crystal; space group; theory; result
L12 Pt3Pb; No. 221; r²SCAN; "conventional cell volume 68.68 Å³; number of formula units Z 1"
BiSF; No. 186; rev-vdW-DF2; unit-cell volume (Z = 2) 130.5 Å³
cubic perovskite PbSnO3; Pm-3m; revPBE; conventional cell volume (5 atoms) 71.01 Å³
WMoS2Se2; No. 6; GFN1-xTB (tight binding); "cell volume V (12 atoms) 218.5 Å³; volume per atom 18.20 Å³"
Y2BC2; No. 139; r²SCAN; volume of the unit cell (10 atoms) 144.6 Å³
RaZn7Sc16O32; No. 215; r2SCANh; cell volume (56 atoms) 685.4 Å³
GaTaO4; I41/amd; PBEsol; "cell volume V 264.4 Å³; number of formula units Z 4"
SrGaSiH; No. 156; HSE06; "cell volume V (4 atoms) 75.08 Å³; volume per atom 18.77 Å³"
Al2PAs; No. 31; HSE06; "cell volume 345.9 Å³; number of formula units Z 4"
In2SeS; No. 160; PBE+D3; "unit-cell volume (hexagonal axes) 339.2 Å³; number of formula units Z 3"
Rb2PbCuBr6; Fm-3m; PET-OMat-S (machine-learned potential); "unit-cell volume 1359 Å³; number of atoms in the cell 40"
CdTlN3O6; R3; SevenNet-0 (machine-learned potential); "cell volume (hexagonal axes) 500.5 Å³; number of atoms in the cell 33"
CsKAuBi; Ama2; LDA; cell volume V (Z = 4) 574.0 Å³
NiV2O6; P-1; r2SCAN+U; "unit-cell volume 293.2 Å³; number of atoms in the cell 27"
Ba2Pd(PO4)2; No. 12; r²SCAN; "conventional cell volume 425.1 Å³; number of formula units Z 2"
BaZrAs2O8; C2/m; SevenNet-l3i5+D3(BJ) (machine-learned potential); "cell volume V 390.9 Å³; number of atoms in the cell 24"
Si2Ge2C; Cm; PET-OMAD-S (machine-learned potential); volume of the unit cell (20 atoms) 330.8 Å³
FeCo2Ir; No. 225; r²SCAN; "cell volume 198.1 Å³; number of formula units Z 4; volume per atom 12.38 Å³"
InF3 (indium(III) fluoride); No. 167; PBEsol; "cell volume V (hexagonal axes) 365.8 Å³; number of formula units Z 6"
Sc2TiIn; No. 123; LDA; "unit cell volume 80.05 Å³; number of formula units Z 1"
C20H16Cl2O4S2; No. 2; r2SCAN+rVV10; unit cell volume (Z = 1) 450.6 Å³
Ca2IrMnO6; No. 14; PBE+U; "conventional cell volume 236.8 Å³; number of formula units Z 2; volume per atom 11.84 Å³"
RuGe63; No. 215; r²SCAN; "unit-cell volume 1457 Å³; number of atoms in the cell 64"
Ta2CN; No. 123; r²SCAN; "volume of the unit cell 43.44 Å³; number of formula units Z 1; volume per atom 10.86 Å³"